Calculated properties

rhombohedral Cd4ZnSe5 in R3m, at 300 K | r2SCAN+rVV10 | percentage ratio of third-order to harmonic forces under classical thermal sampling 24 | % of heat-carrying phonon scattering from 4ph processes 32 | percentage contribution of tunneling to thermal conductivity 3
Fe2AlB2 MAB phase, at 600 K | DFT (r2SCAN) | percentage ratio of third-order to harmonic forces under classical thermal sampling 19 | % of heat-carrying phonon scattering from 4ph processes 8 | percentage contribution of tunneling to thermal conductivity 1